{"compound": "Mn2CeBa3O9", "space_group": "P-3m1", "method": "r2SCAN+U", "volume [Å³/atom]": 13.5}
{"compound": "YSrSi4N7", "space_group": "P6_3mc", "system": "electrons", "method": "HSE06 + spin-orbit coupling", "Seebeck coefficient at 300 K (doping 1e+18 per cm³) [μV/K]": -398, "Seebeck coefficient at 300 K (doping 1e+19 per cm³) [μV/K]": -209, "Seebeck coefficient at 300 K (doping 1e+20 per cm³) [μV/K]": -89, "Seebeck coefficient at 300 K (doping 1e+21 per cm³) [μV/K]": -32}